{"formula": "AgMn2O4", "sg": "P2/m", "xc": "r²SCAN+U", "unit-cell volume (7 atoms) [Å³]": 93.66, "volume per atom [Å³]": 13.38}
{"formula": "La3 Mn4 Sn4 Sr1", "sg": "#99", "xc": "r2SCAN meta-GGA", "unit-cell volume (Z = 1) [Å³]": 322.6, "volume per atom [Å³]": 26.88}
{"formula": "FeF2", "sg": "I4/mmm", "xc": "HSE06 hybrid DFT", "unit-cell volume (Z = 2) [Å³]": 65.54}
{"formula": "Al8 Co3 Cu3 Ni2", "sg": "#25", "xc": "DFT (PBEsol)", "unit-cell volume (16 atoms) [Å³]": 191.6}
{"formula": "HfZr2MoN4", "sg": "Pmmm", "xc": "BEEF-vdW", "unit-cell volume [Å³]": 93.05, "number of atoms in the cell": 8, "volume per atom [Å³]": 11.63}
{"formula": "2H-WSe₂", "xc": "PBE+D3(BJ)", "unit-cell volume [Å³]": 119.2, "number of atoms in the cell": 6}
{"formula": "Co3 Ni3 Ru1", "sg": "#107", "xc": "DFT (PBEsol)", "unit-cell volume [Å³]": 152.1, "number of atoms in the cell": 14}
{"formula": "Ti7CrC8", "sg": "Fm-3m", "xc": "r2SCAN meta-GGA", "unit-cell volume [Å³]": 637.4, "number of atoms in the cell": 64}